Computed values

YCo2As2 in P4/nmm
functional: DFT-r2SCAN
unit-cell volume (Z = 2): 154.8 Å³

RuO2 in P42/mnm
functional: DFT-PBEsol
conventional cell volume: 61.76 Å³
number of atoms in the cell: 6
volume per atom: 10.29 Å³

Ni6RhZn3Ga2 in P1
functional: DFT-r2SCAN
cell volume V: 141.5 Å³
number of atoms in the cell: 12

BaSiF6 in R-3
functional: DFT-r2SCAN
cell volume V (hexagonal axes): 324.6 Å³
number of atoms in the cell: 24

ganomalite-type Ca2Pb3Si3O11
functional: r2SCAN+rVV10
cell volume: 847.0 Å³
number of atoms in the cell: 57
volume per atom: 14.86 Å³

ZrSe2 in Fm-3m
functional: optB88-vdW
unit cell volume (12 atoms): 287.7 Å³
volume per atom: 23.98 Å³

Y9InSi3S21 in R3
functional: DFT-r2SCAN
volume of the unit cell (hexagonal axes): 4333 Å³
number of formula units Z: 6
volume per atom: 21.24 Å³

NiAs-type FeN in P63/mmc
functional: DFT-r2SCAN
unit-cell volume: 34.68 Å³
number of atoms in the cell: 4

LiDyS2 in R-3m
functional: r2SCAN+rVV10
unit cell volume (hexagonal axes): 240.6 Å³
number of atoms in the cell: 12
volume per atom: 20.05 Å³

Li2SO in P63mc
functional: DFT-PBEsol
conventional cell volume: 96.50 Å³
number of atoms in the cell: 8

Sn2Si3C2Ge3 in R3m
functional: DFT-PBE
unit cell volume (hexagonal axes): 599.1 Å³
number of formula units Z: 3

Y3ScC2Te2 in P3m1
functional: DFT-r2SCAN
cell volume: 171.2 Å³
number of atoms in the cell: 8

CuAlSi2P4 in I-42m
functional: DFT-r2SCAN
volume of the conventional unit cell (16 atoms): 295.2 Å³
volume per atom: 18.45 Å³

Pb2TeS in Pmmm
functional: GAM
unit cell volume: 404.1 Å³
number of formula units Z: 3
volume per atom: 33.67 Å³

Cr3Si-type Ta3Pt
functional: DFT-HSE06
volume of the unit cell: 137.5 Å³
number of atoms in the cell: 8

WCoRu3 in Cm
functional: PET-OMAD-S (machine-learned potential)
volume of the unit cell (10 atoms): 131.9 Å³